tetragonal MnAl2Te4 in #82 | r2SCAN+rVV10 | isochoric heat capacity (50 K) 70.0 J/(mol K) | isochoric heat capacity (100 K) 114.8 J/(mol K) | isochoric heat capacity (200 K) 151.9 J/(mol K) | isochoric heat capacity (298 K) 163.1 J/(mol K) | isochoric heat capacity (600 K) 171.5 J/(mol K) | isochoric heat capacity (1000 K) 173.6 J/(mol K)
palmierite (K2Pb(SO4)2) | r2SCAN meta-GGA | isochoric heat capacity (50 K) 73 J/(mol K) | isochoric heat capacity (100 K) 135 J/(mol K) | isochoric heat capacity (200 K) 191 J/(mol K) | isochoric heat capacity (298 K) 228 J/(mol K) | isochoric heat capacity (600 K) 285 J/(mol K) | isochoric heat capacity (1000 K) 308 J/(mol K)
orthorhombic CsDyCdTe3 in #63 | r2SCAN+rVV10 | isochoric heat capacity (50 K) 90.6 J/(mol K) | isochoric heat capacity (100 K) 128.4 J/(mol K) | isochoric heat capacity (200 K) 144.0 J/(mol K) | isochoric heat capacity (298 K) 147.0 J/(mol K) | isochoric heat capacity (600 K) 148.8 J/(mol K) | isochoric heat capacity (1000 K) 149.4 J/(mol K)
pyrite-type GeN2 | r2SCAN meta-GGA | isochoric heat capacity (50 K) 1.8 J/(mol K) | isochoric heat capacity (100 K) 10.5 J/(mol K) | isochoric heat capacity (200 K) 29.7 J/(mol K) | isochoric heat capacity (298 K) 44.4 J/(mol K) | isochoric heat capacity (600 K) 64.2 J/(mol K) | isochoric heat capacity (1000 K) 70.5 J/(mol K)
monoclinic Ag2Al2Te3S in #5 | r2SCAN+rVV10 | isochoric heat capacity (50 K) 81.6 J/(mol K) | isochoric heat capacity (100 K) 130.4 J/(mol K) | isochoric heat capacity (200 K) 172.0 J/(mol K) | isochoric heat capacity (298 K) 185.6 J/(mol K) | isochoric heat capacity (600 K) 196.0 J/(mol K) | isochoric heat capacity (1000 K) 198.4 J/(mol K)
monoclinic MnSc2Se4 in #12 | r2SCAN meta-GGA | isochoric heat capacity (50 K) 53.2 J/(mol K) | isochoric heat capacity (100 K) 116.2 J/(mol K) | isochoric heat capacity (200 K) 155.4 J/(mol K) | isochoric heat capacity (298 K) 165.2 J/(mol K) | isochoric heat capacity (600 K) 172.2 J/(mol K) | isochoric heat capacity (1000 K) 173.6 J/(mol K)
triclinic ordered Hf0.75Ti0.25O2 in #2 | r2SCAN meta-GGA | isochoric heat capacity (50 K) 7.5 J/(mol K) | isochoric heat capacity (100 K) 21.3 J/(mol K) | isochoric heat capacity (200 K) 43.5 J/(mol K) | isochoric heat capacity (298 K) 55.8 J/(mol K) | isochoric heat capacity (600 K) 69.0 J/(mol K) | isochoric heat capacity (1000 K) 72.6 J/(mol K)
K2MnTe2 in Ibam | r2SCAN+rVV10 | isochoric heat capacity (50 K) 64.0 J/(mol K) | isochoric heat capacity (100 K) 100.5 J/(mol K) | isochoric heat capacity (200 K) 117.5 J/(mol K) | isochoric heat capacity (298 K) 121.5 J/(mol K) | isochoric heat capacity (600 K) 124.0 J/(mol K) | isochoric heat capacity (1000 K) 124.5 J/(mol K)
triclinic YZr4O9 in #1 | r2SCAN meta-GGA | isochoric heat capacity (50 K) 31 J/(mol K) | isochoric heat capacity (100 K) 101 J/(mol K) | isochoric heat capacity (200 K) 214 J/(mol K) | isochoric heat capacity (298 K) 272 J/(mol K) | isochoric heat capacity (600 K) 326 J/(mol K) | isochoric heat capacity (1000 K) 340 J/(mol K)
orthorhombic MgIrO4 in #30 | r2SCAN meta-GGA | isochoric heat capacity (50 K) 9.6 J/(mol K) | isochoric heat capacity (100 K) 34.8 J/(mol K) | isochoric heat capacity (200 K) 81.6 J/(mol K) | isochoric heat capacity (298 K) 108.6 J/(mol K) | isochoric heat capacity (600 K) 136.8 J/(mol K) | isochoric heat capacity (1000 K) 144.6 J/(mol K)
monoclinic Sr2SiSe2S2 in #11 | r2SCAN+rVV10 | isochoric heat capacity (50 K) 60.9 J/(mol K) | isochoric heat capacity (100 K) 107.8 J/(mol K) | isochoric heat capacity (200 K) 144.9 J/(mol K) | isochoric heat capacity (298 K) 158.9 J/(mol K) | isochoric heat capacity (600 K) 170.1 J/(mol K) | isochoric heat capacity (1000 K) 172.9 J/(mol K)
monoclinic RbC4N5 in #14 | r2SCAN meta-GGA | isochoric heat capacity (50 K) 55 J/(mol K) | isochoric heat capacity (100 K) 87 J/(mol K) | isochoric heat capacity (200 K) 119 J/(mol K) | isochoric heat capacity (298 K) 145 J/(mol K) | isochoric heat capacity (600 K) 194 J/(mol K) | isochoric heat capacity (1000 K) 222 J/(mol K)
tetragonal AgBi2O4 in #130 | r2SCAN meta-GGA | isochoric heat capacity (50 K) 43.4 J/(mol K) | isochoric heat capacity (100 K) 79.8 J/(mol K) | isochoric heat capacity (200 K) 126.0 J/(mol K) | isochoric heat capacity (298 K) 147.7 J/(mol K) | isochoric heat capacity (600 K) 166.6 J/(mol K) | isochoric heat capacity (1000 K) 171.5 J/(mol K)
orthorhombic BaSc2S4 in #63 | r2SCAN meta-GGA | isochoric heat capacity (50 K) 37.1 J/(mol K) | isochoric heat capacity (100 K) 95.2 J/(mol K) | isochoric heat capacity (200 K) 145.6 J/(mol K) | isochoric heat capacity (298 K) 160.3 J/(mol K) | isochoric heat capacity (600 K) 170.8 J/(mol K) | isochoric heat capacity (1000 K) 172.9 J/(mol K)
triclinic Sr2PtAlO6 in #2 | r2SCAN meta-GGA | isochoric heat capacity (50 K) 32 J/(mol K) | isochoric heat capacity (100 K) 90 J/(mol K) | isochoric heat capacity (200 K) 163 J/(mol K) | isochoric heat capacity (298 K) 198 J/(mol K) | isochoric heat capacity (600 K) 233 J/(mol K) | isochoric heat capacity (1000 K) 243 J/(mol K)
Er2O2(CN2) in P-3m1 | r2SCAN meta-GGA | isochoric heat capacity (50 K) 21.7 J/(mol K) | isochoric heat capacity (100 K) 57.4 J/(mol K) | isochoric heat capacity (200 K) 102.2 J/(mol K) | isochoric heat capacity (298 K) 126.0 J/(mol K) | isochoric heat capacity (600 K) 153.3 J/(mol K) | isochoric heat capacity (1000 K) 164.5 J/(mol K)
triclinic BaCo(SO4)2 in #2 | r2SCAN+U | isochoric heat capacity (50 K) 48 J/(mol K) | isochoric heat capacity (100 K) 101 J/(mol K) | isochoric heat capacity (200 K) 161 J/(mol K) | isochoric heat capacity (298 K) 199 J/(mol K) | isochoric heat capacity (600 K) 258 J/(mol K) | isochoric heat capacity (1000 K) 282 J/(mol K)
orthorhombic GdTi2O5 in #55 | r2SCAN+U | isochoric heat capacity (50 K) 20.8 J/(mol K) | isochoric heat capacity (100 K) 60.0 J/(mol K) | isochoric heat capacity (200 K) 120.0 J/(mol K) | isochoric heat capacity (298 K) 152.8 J/(mol K) | isochoric heat capacity (600 K) 184.8 J/(mol K) | isochoric heat capacity (1000 K) 194.4 J/(mol K)
Rb3FeS3 in P21/c | r2SCAN+rVV10 | isochoric heat capacity (50 K) 76.3 J/(mol K) | isochoric heat capacity (100 K) 122.5 J/(mol K) | isochoric heat capacity (200 K) 154.7 J/(mol K) | isochoric heat capacity (298 K) 164.5 J/(mol K) | isochoric heat capacity (600 K) 172.2 J/(mol K) | isochoric heat capacity (1000 K) 173.6 J/(mol K)
monoclinic LaCrO4F in #12 | r2SCAN meta-GGA | isochoric heat capacity (50 K) 35.7 J/(mol K) | isochoric heat capacity (100 K) 72.1 J/(mol K) | isochoric heat capacity (200 K) 112.7 J/(mol K) | isochoric heat capacity (298 K) 133.0 J/(mol K) | isochoric heat capacity (600 K) 159.6 J/(mol K) | isochoric heat capacity (1000 K) 168.7 J/(mol K)
Cs2Pt3S4 in Fmmm | r2SCAN+rVV10 | isochoric heat capacity (50 K) 87.3 J/(mol K) | isochoric heat capacity (100 K) 138.6 J/(mol K) | isochoric heat capacity (200 K) 189.9 J/(mol K) | isochoric heat capacity (298 K) 207.0 J/(mol K) | isochoric heat capacity (600 K) 219.6 J/(mol K) | isochoric heat capacity (1000 K) 223.2 J/(mol K)
orthorhombic Ba2IrO5 in #62 | r2SCAN meta-GGA | isochoric heat capacity (50 K) 44.8 J/(mol K) | isochoric heat capacity (100 K) 87.2 J/(mol K) | isochoric heat capacity (200 K) 137.6 J/(mol K) | isochoric heat capacity (298 K) 163.2 J/(mol K) | isochoric heat capacity (600 K) 188.0 J/(mol K) | isochoric heat capacity (1000 K) 195.2 J/(mol K)
tetragonal MnCo2Ga3 in #123 | r2SCAN meta-GGA | isochoric heat capacity (50 K) 30.0 J/(mol K) | isochoric heat capacity (100 K) 87.0 J/(mol K) | isochoric heat capacity (200 K) 129.0 J/(mol K) | isochoric heat capacity (298 K) 139.8 J/(mol K) | isochoric heat capacity (600 K) 147.0 J/(mol K) | isochoric heat capacity (1000 K) 148.8 J/(mol K)
orthorhombic Rb2CrF5 in #62 | r2SCAN+U | isochoric heat capacity (50 K) 53.6 J/(mol K) | isochoric heat capacity (100 K) 103.2 J/(mol K) | isochoric heat capacity (200 K) 152.8 J/(mol K) | isochoric heat capacity (298 K) 173.6 J/(mol K) | isochoric heat capacity (600 K) 192.0 J/(mol K) | isochoric heat capacity (1000 K) 196.8 J/(mol K)
cubic ZrAuIn in #216 | r2SCAN meta-GGA | isochoric heat capacity (50 K) 27.0 J/(mol K) | isochoric heat capacity (100 K) 54.3 J/(mol K) | isochoric heat capacity (200 K) 68.7 J/(mol K) | isochoric heat capacity (298 K) 72.0 J/(mol K) | isochoric heat capacity (600 K) 74.1 J/(mol K) | isochoric heat capacity (1000 K) 74.7 J/(mol K)
cubic CuFeCr4Se8 in #216 | r2SCAN meta-GGA | isochoric heat capacity (50 K) 87 J/(mol K) | isochoric heat capacity (100 K) 211 J/(mol K) | isochoric heat capacity (200 K) 302 J/(mol K) | isochoric heat capacity (298 K) 326 J/(mol K) | isochoric heat capacity (600 K) 343 J/(mol K) | isochoric heat capacity (1000 K) 347 J/(mol K)
monoclinic BaSrPtO3 in #12 | r2SCAN meta-GGA | isochoric heat capacity (50 K) 37.2 J/(mol K) | isochoric heat capacity (100 K) 76.8 J/(mol K) | isochoric heat capacity (200 K) 114.6 J/(mol K) | isochoric heat capacity (298 K) 129.6 J/(mol K) | isochoric heat capacity (600 K) 144.0 J/(mol K) | isochoric heat capacity (1000 K) 147.6 J/(mol K)
Ba2AlGeP in P21/m | r2SCAN+rVV10 | isochoric heat capacity (50 K) 51.5 J/(mol K) | isochoric heat capacity (100 K) 85.5 J/(mol K) | isochoric heat capacity (200 K) 110.0 J/(mol K) | isochoric heat capacity (298 K) 117.0 J/(mol K) | isochoric heat capacity (600 K) 122.5 J/(mol K) | isochoric heat capacity (1000 K) 124.0 J/(mol K)
orthorhombic BaSrSi in #62 | r2SCAN meta-GGA | isochoric heat capacity (50 K) 36.9 J/(mol K) | isochoric heat capacity (100 K) 58.8 J/(mol K) | isochoric heat capacity (200 K) 69.9 J/(mol K) | isochoric heat capacity (298 K) 72.6 J/(mol K) | isochoric heat capacity (600 K) 74.1 J/(mol K) | isochoric heat capacity (1000 K) 74.7 J/(mol K)
tetragonal La2Mo2O7 in #88 | r2SCAN+U | isochoric heat capacity (50 K) 35 J/(mol K) | isochoric heat capacity (100 K) 94 J/(mol K) | isochoric heat capacity (200 K) 179 J/(mol K) | isochoric heat capacity (298 K) 220 J/(mol K) | isochoric heat capacity (600 K) 258 J/(mol K) | isochoric heat capacity (1000 K) 268 J/(mol K)
monoclinic KGdP4O12 in #15 | r2SCAN meta-GGA | isochoric heat capacity (50 K) 56 J/(mol K) | isochoric heat capacity (100 K) 130 J/(mol K) | isochoric heat capacity (200 K) 227 J/(mol K) | isochoric heat capacity (298 K) 290 J/(mol K) | isochoric heat capacity (600 K) 382 J/(mol K) | isochoric heat capacity (1000 K) 421 J/(mol K)
NiAs-type AlAs | r2SCAN meta-GGA | isochoric heat capacity (50 K) 11.0 J/(mol K) | isochoric heat capacity (100 K) 28.4 J/(mol K) | isochoric heat capacity (200 K) 42.4 J/(mol K) | isochoric heat capacity (298 K) 46.2 J/(mol K) | isochoric heat capacity (600 K) 49.0 J/(mol K) | isochoric heat capacity (1000 K) 49.6 J/(mol K) [experiment: AlAs (cubic, F-43m): heat capacity = 45.8 J/(mol K) (300 K)]